Computed values

## TaTi2Se4Te2 [P3m1]
rev-vdW-DF2 results
average volume per atom: 24.2 Å^3/atom

## AgAuSeSiSrTe3 [P1]
WC results
harmonic mean of the directional hole effective masses: 0.393 m₀

## aragonite CaCO3 [Pnma], interstitial Ca, in the growth that favours it most
r²SCAN with HSE06 band edges results
remark: further charges may be stable
formation energy ΔEf with the Fermi level at the center of the bandgap: 3.74 eV

## Y5Ge3 on 6H-SiC(0001)
r²SCAN with HSE06 band edges results
remark: this method failed its lab check
Schottky barrier to the conduction band: 1.44 eV
Schottky barrier to the valence band: 1.47 eV

## Pt5SnGe [P4/mmm]
DFT-r2SCAN results
CIELAB lightness L*: 82
a* value: 1
colour coordinate b*: 0.00
metric chroma C*ab: 1

## CoVZr [Imma]
DFT-r2SCAN results
R(450 nm): 58 %
R(550 nm): 60 %
R(633 nm): 62 %
R(650 nm): 63 %

## Au5Cr [C2/m]
PBEsol+DMFT results
remark: not the ground state
largest long-lived d-shell local moment in the paramagnetic state: 4.484 μB
largest instantaneous d-shell moment m_inst: 4.546 μB

## GePtZr(110) [F-43m]
DFT-r2SCAN results
γ_surf: 2.08 J/m²